compound; space group; theory; result
Ni₂RuIr; Cm, monoclinic; r²SCAN; "formation energy relative to the convex hull 73 meV/atom; cohesive energy (E_coh) 5.64 eV/atom; N(EF) 0.95 per eV per atom; unrenormalized Sommerfeld coefficient γ0 8.92 mJ/(mol K²); crystallographic density Dx 13.92 g/cm^3; heat of formation with spin-orbit effects included 0.039 eV/atom"
ZrRh; Cmcm, orthorhombic; r²SCAN; "formation energy relative to the convex hull 0.0 meV/atom; cohesive energy (E_coh) 6.44 eV/atom; N(EF) 0.39 per eV per atom; unrenormalized Sommerfeld coefficient γ0 1.84 mJ/(mol K²); crystallographic density Dx 8.92 g/cm^3"
La₄BiAs₂Te; P2/m, monoclinic; r²SCAN+rVV10; "formation energy relative to the convex hull 9 meV/atom; cohesive energy (E_coh) 5.25 eV/atom; N(EF) 0.30 per eV per atom; unrenormalized Sommerfeld coefficient γ0 5.68 mJ/(mol K²); crystallographic density Dx 6.74 g/cm^3; heat of formation with spin-orbit effects included -1.737 eV/atom"
CaSc5Pt6; Cmmm; r²SCAN; "formation energy relative to the convex hull 27 meV/atom; cohesive energy (E_coh) 5.93 eV/atom; N(EF) 0.50 per eV per atom; unrenormalized Sommerfeld coefficient γ0 14.3 mJ/(mol K²); crystallographic density Dx 10.93 g/cm^3; heat of formation with spin-orbit effects included -1.208 eV/atom"